First-principles data

crystal & symmetry & method & result \\
\hline
GdSeF & P4/nmm, No. 129 & DFT (PBEsol) & unit cell volume (6 atoms) 106.5 Å³ \\
Al2PbSnO6 & Pmm2, No. 25 & SevenNet-l3i5 (machine-learned potential) & unit cell volume (Z = 1) 181.4 Å³; volume per atom 18.14 Å³ \\
SrInP & P4/nmm, No. 129 & r2SCAN meta-GGA & unit cell volume (Z = 2) 174.7 Å³ \\
YCuS2 & C2/m, No. 12 & DFT (PBEsol) & unit cell volume 315.6 Å³; number of formula units Z 4; volume per atom 19.73 Å³ \\
AlTaO4 & P2/c, No. 13 & DFT (PBEsol) & unit cell volume 121.4 Å³; number of formula units Z 2 \\
NaAlS2 & I-42d, No. 122 & r2SCAN meta-GGA & unit cell volume (Z = 4) 358.7 Å³ \\
LiCu & P4/mmm & PET-OMAD-S (machine-learned potential) & unit cell volume (2 atoms) 24.66 Å³ \\
Na6OS2 & P-3m1, No. 164 & HSE06 hybrid DFT & unit cell volume (Z = 1) 166.0 Å³ \\
CaZn & Pm-3m & LAK & unit cell volume (2 atoms) 50.53 Å³; volume per atom 25.27 Å³ \\
Mg2CuZnO4 & P4mm & DFT (PBEsol) & unit cell volume 75.33 Å³; number of formula units Z 1; volume per atom 9.416 Å³ \\
ScCuAl4 & P4/mmm, No. 123 & r2SCAN meta-GGA & unit cell volume (Z = 4) 376.8 Å³ \\
V5OsSi2 & P-4m2, No. 115 & r2SCAN meta-GGA & unit cell volume (Z = 1) 101.9 Å³ \\
3C-SiC & F-43m & PET-OMat-S (machine-learned potential) & unit cell volume 83.82 Å³; number of atoms in the cell 8 \\
Sc2Ga3 & Immm, No. 71 & r2SCAN meta-GGA & unit cell volume (Z = 2) 187.4 Å³ \\
Ca3NSb & Pm-3m & PBE+D3(BJ) & unit cell volume 112.1 Å³; number of formula units Z 1 \\
LaAgSi & I41md, No. 109 & HSE03 & unit cell volume (Z = 4) 286.6 Å³; volume per atom 23.88 Å³ \\